Pd3Te (I-4) was studied in DFT (r2SCAN), where its states at Fermi level with spin-orbit coupling equals 0.35 per eV per atom.